Computed values

Cs10Pd3Pt2 (Immm, orthorhombic) by DFT-PBE -> unit cell volume (Z = 2) 1483 Å³
diindium trioxide (Cmc21, orthorhombic) by DFT-HSE06 -> unit cell volume 391.6 Å³, number of formula units Z 4
rhombohedral dibismuth triselenide by r2SCAN+rVV10 -> unit cell volume (hexagonal axes, Z = 3) 436.4 Å³, volume per atom 29.09 Å³
Ti2Nb3Ge3 (P3, trigonal) by DFT (LDA) -> unit cell volume (Z = 2) 254.6 Å³, volume per atom 15.91 Å³
TaNbN2 (C2) by DFT-PBEsol -> unit cell volume 256.0 Å³, number of formula units Z 6
NaLaO2 (R-3m) by DFT-HSE06 -> unit cell volume (hexagonal axes) 193.8 Å³, number of atoms in the cell 12
Ag2TiSbSe4 (Imma) by r2SCAN+rVV10 -> unit cell volume 702.7 Å³, number of atoms in the cell 32
Gd3Ni6Pb2 (Im-3m, cubic) by PBE+U -> unit cell volume (44 atoms) 801.7 Å³